r²SCAN shifted to the HSE06 gap predicts that AgHg2GaF8 in C2/m has a calculated excess of the optical onset over the energy gap of 0.30 eV, a direct absorption onset at α = 10 μm⁻¹ of 5.56 eV, a coefficient of direct absorption for 589 nm light of 1.7 per μm and a maximum theoretical PV efficiency for a 0.5-micrometer-thick absorber (direct absorption only) of 17.2 %.
r2SCAN predicts that Zn3Al5 in No. 2 has a mean atomic volume of 16.0 Å^3/atom.
r2SCAN predicts that 27R-silicon carbide (uniaxially strained by +3% along [1-100]) has a lowest Γ-point phonon frequency excluding acoustic modes (imaginary reported as negative) of 101.6 cm^-1.
r²SCAN with spin–orbit coupling predicts that holes in SrGeF6 in Fm-3m (remark: The holes are so heavy that they may hop rather than move in bands, which the calculation assumes) has a Seebeck coefficient at 900 K and a carrier concentration of 1e+18 cm⁻³ of 918 uV/K, a Seebeck coefficient at 900 K and a carrier concentration of 1e+19 cm⁻³ of 720 uV/K, a Seebeck coefficient at 900 K and a carrier concentration of 1e+20 cm⁻³ of 521 uV/K and a Seebeck coefficient at 900 K and a carrier concentration of 1e+21 cm⁻³ of 322 uV/K.